1. Y6Al2N (Fm-3m): r2SCAN meta-GGA ω_p 2.67 eV, Fermi velocity v_F (rms) 2.79 ×10⁵ m/s, product of resistivity and mean free path 20.7 ×10⁻¹⁶ Ω m²
2. La₂RuIr₃Sb₄ (lanthanum ruthenium iridium antimonide) (P4̄m2): r2SCAN meta-GGA ω_p 3.21 eV, Fermi velocity v_F (rms) 3.86 ×10⁵ m/s, product of resistivity and mean free path 20.0 ×10⁻¹⁶ Ω m², plasma frequency along the direction where it is lowest 2.09 eV, largest principal plasma frequency 3.65 eV, resistivity × MFP along the best axis 16.1 ×10⁻¹⁶ Ω m²
3. Sc-Hf-Al compound Sc₄HfAl₃ (P4/mmm): r2SCAN meta-GGA ω_p 3.23 eV, Fermi velocity v_F (rms) 3.78 ×10⁵ m/s, product of resistivity and mean free path 19.4 ×10⁻¹⁶ Ω m², plasma frequency along the direction where it is lowest 1.73 eV, largest principal plasma frequency 3.76 eV, resistivity × MFP along the best axis 14.7 ×10⁻¹⁶ Ω m²
4. MgNiTi(PO₄)₃ (R3c): r2SCAN+U ω_p 1.03 eV, Fermi velocity v_F (rms) 2.37 ×10⁵ m/s, product of resistivity and mean free path 117 ×10⁻¹⁶ Ω m², plasma frequency along the direction where it is lowest 1.00 eV, largest principal plasma frequency 1.09 eV, resistivity × MFP along the best axis 108 ×10⁻¹⁶ Ω m²
5. ZnSc₄N₂S (P6̄m2): r2SCAN meta-GGA ω_p 2.85 eV, Fermi velocity v_F (rms) 2.96 ×10⁵ m/s, product of resistivity and mean free path 20.5 ×10⁻¹⁶ Ω m², plasma frequency along the direction where it is lowest 1.41 eV, largest principal plasma frequency 3.35 eV, resistivity × MFP along the best axis 15.7 ×10⁻¹⁶ Ω m²
6. Hf-Mn-Al compound Hf₂Mn₃Al (R3̄m): r2SCAN meta-GGA ω_p 1.99 eV, Fermi velocity v_F (rms) 1.77 ×10⁵ m/s, product of resistivity and mean free path 23.6 ×10⁻¹⁶ Ω m², plasma frequency along the direction where it is lowest 1.95 eV, largest principal plasma frequency 2.05 eV, resistivity × MFP along the best axis 22.1 ×10⁻¹⁶ Ω m²
7. Cu₂MgTe₃ (copper magnesium telluride) (P2₁/m): r2SCAN+rVV10 ω_p 4.31 eV, Fermi velocity v_F (rms) 8.24 ×10⁵ m/s, product of resistivity and mean free path 25.5 ×10⁻¹⁶ Ω m², plasma frequency along the direction where it is lowest 0.68 eV, largest principal plasma frequency 7.31 eV, resistivity × MFP along the best axis 9.63 ×10⁻¹⁶ Ω m²
8. Ac3Pt4Si2 (C2/m): r2SCAN meta-GGA ω_p 3.14 eV, Fermi velocity v_F (rms) 3.99 ×10⁵ m/s, product of resistivity and mean free path 23.0 ×10⁻¹⁶ Ω m², plasma frequency along the direction where it is lowest 2.19 eV, largest principal plasma frequency 3.86 eV, resistivity × MFP along the best axis 17.4 ×10⁻¹⁶ Ω m²
9. FeRuSi2 (P4/mmm): r2SCAN meta-GGA ω_p 4.27 eV, Fermi velocity v_F (rms) 6.83 ×10⁵ m/s, product of resistivity and mean free path 20.2 ×10⁻¹⁶ Ω m², plasma frequency along the direction where it is lowest 4.17 eV, largest principal plasma frequency 4.32 eV, resistivity × MFP along the best axis 19.6 ×10⁻¹⁶ Ω m²
10. uranium monobismuthide (Pm3̄m): r2SCAN+rVV10 ω_p 1.89 eV, Fermi velocity v_F (rms) 3.21 ×10⁵ m/s, product of resistivity and mean free path 52.1 ×10⁻¹⁶ Ω m², transport spin polarisation -33 %
11. Cu₂FeTi₃S₈ (copper iron titanium sulfide) (R3̄m): r2SCAN meta-GGA ω_p 1.39 eV, Fermi velocity v_F (rms) 1.75 ×10⁵ m/s, product of resistivity and mean free path 47.3 ×10⁻¹⁶ Ω m², plasma frequency along the direction where it is lowest 1.39 eV, largest principal plasma frequency 1.41 eV, resistivity × MFP along the best axis 43.3 ×10⁻¹⁶ Ω m²
12. Ba-In-Sn compound BaIn₂Sn₄ (Cmmm): r2SCAN meta-GGA ω_p 5.17 eV, Fermi velocity v_F (rms) 8.86 ×10⁵ m/s, product of resistivity and mean free path 17.3 ×10⁻¹⁶ Ω m², plasma frequency along the direction where it is lowest 3.18 eV, largest principal plasma frequency 6.03 eV, resistivity × MFP along the best axis 13.3 ×10⁻¹⁶ Ω m²
13. Ba₈Au₃N (barium gold nitride) (C222): r2SCAN meta-GGA ω_p 1.18 eV, Fermi velocity v_F (rms) 1.98 ×10⁵ m/s, product of resistivity and mean free path 77.1 ×10⁻¹⁶ Ω m², plasma frequency along the direction where it is lowest 0.96 eV, largest principal plasma frequency 1.32 eV, resistivity × MFP along the best axis 64.7 ×10⁻¹⁶ Ω m²
14. Y-Ir-Cu compound Y₂IrCu (Fm3̄m): r2SCAN meta-GGA ω_p 5.00 eV, Fermi velocity v_F (rms) 5.84 ×10⁵ m/s, product of resistivity and mean free path 11.8 ×10⁻¹⁶ Ω m²
15. LaPd₃S₄ (lanthanum palladium sulfide) (Pm3̄n): r2SCAN meta-GGA ω_p 2.37 eV, Fermi velocity v_F (rms) 2.91 ×10⁵ m/s, product of resistivity and mean free path 29.6 ×10⁻¹⁶ Ω m²
16. Ca₂Ir₂GeSi (P4mm): r2SCAN meta-GGA ω_p 3.65 eV, Fermi velocity v_F (rms) 4.57 ×10⁵ m/s, product of resistivity and mean free path 17.5 ×10⁻¹⁶ Ω m², plasma frequency along the direction where it is lowest 3.48 eV, largest principal plasma frequency 3.74 eV, resistivity × MFP along the best axis 16.6 ×10⁻¹⁶ Ω m²